Calculated properties

- amorphous Al₂O₃–HfO₂–SiO₂–TiO₂ (29.9 mol% Al₂O₃, 40.3 mol% HfO₂, 23.4 mol% SiO₂, 6.5 mol% TiO₂): r²SCAN with HSE06's shift (remark: a learned potential made the glass) calculated optical gap E_opt from Tauc extrapolation 4.828 eV, index of refraction (n) for 633 nm light 1.793
- amorphous TiO₂–PbO (81 mol% TiO₂, 19 mol% PbO): r²SCAN with HSE06's shift (remark: a learned potential made the glass) calculated optical gap E_opt from Tauc extrapolation 3.72 eV, index of refraction (n) for 633 nm light 2.398
- amorphous Si₃₉Te₁₁Se₅₀ (at.%): r²SCAN with HSE06's shift (remark: a learned potential made the glass; this method failed a lab check: Tauc gap, between like materials) calculated optical gap E_opt from Tauc extrapolation 1.949 eV
- amorphous Bi57Ta21Hf13Zn9 oxide: r²SCAN with HSE06's shift (remark: a learned potential made the glass) calculated optical gap E_opt from Tauc extrapolation 3.423 eV, index of refraction (n) for 633 nm light 2.333
- amorphous Ge43Se33Te24: r²SCAN with HSE06's shift (remark: a learned potential made the glass; this method failed a lab check: Tauc gap, between like materials) calculated optical gap E_opt from Tauc extrapolation 0.709 eV
- amorphous Si42B21Al20P17 oxide: r²SCAN with HSE06's shift (remark: a learned potential made the glass) calculated optical gap E_opt from Tauc extrapolation 7.494 eV, index of refraction (n) for 633 nm light 1.462
- amorphous Sb51S49: r²SCAN with HSE06's shift (remark: a learned potential made the glass; this method failed a lab check: Tauc gap, between like materials) calculated optical gap E_opt from Tauc extrapolation 1.053 eV
- amorphous Al₂O₃–ZrO₂ (44.9 mol% Al₂O₃, 55.1 mol% ZrO₂): r²SCAN with HSE06's shift (remark: a learned potential made the glass) calculated optical gap E_opt from Tauc extrapolation 5.486 eV, index of refraction (n) for 633 nm light 1.907
- amorphous In₈Ge₂₆Te₃₅Se₃₁ (at.%): r²SCAN with HSE06's shift (remark: a learned potential made the glass; this method failed a lab check: Tauc gap, between like materials) calculated optical gap E_opt from Tauc extrapolation 0.864 eV
- amorphous Y₀.₇La₀.₃O₀.₈₁N₀.₄₆: r²SCAN with HSE06's shift (remark: a learned potential made the glass) calculated optical gap E_opt from Tauc extrapolation 2.986 eV, index of refraction (n) for 633 nm light 2.310
- amorphous Si₀.₈₈Zr₀.₁₂O₀.₂₉N₁.₁₄: r²SCAN with HSE06's shift (remark: a learned potential made the glass) calculated optical gap E_opt from Tauc extrapolation 3.868 eV, index of refraction (n) for 633 nm light 2.043
- amorphous Al₂O₃–SiO₂ (85.2 mol% Al₂O₃, 14.8 mol% SiO₂): r²SCAN with HSE06's shift (remark: a learned potential made the glass) calculated optical gap E_opt from Tauc extrapolation 5.633 eV, index of refraction (n) for 633 nm light 1.682
- amorphous Al45B25Ba21Si9 oxide: r²SCAN with HSE06's shift (remark: a learned potential made the glass) calculated optical gap E_opt from Tauc extrapolation 6.151 eV, index of refraction (n) for 633 nm light 1.622
- amorphous As19Ge16Se65: r²SCAN with HSE06's shift (remark: a learned potential made the glass; this method failed a lab check: Tauc gap, between like materials) calculated optical gap E_opt from Tauc extrapolation 1.787 eV
- amorphous SiO₂–TiO₂–B₂O₃–Al₂O₃ (75.8 mol% SiO₂, 14.3 mol% TiO₂, 6 mol% B₂O₃, 3.8 mol% Al₂O₃): r²SCAN with HSE06's shift (remark: a learned potential made the glass) calculated optical gap E_opt from Tauc extrapolation 4.778 eV, index of refraction (n) for 633 nm light 1.578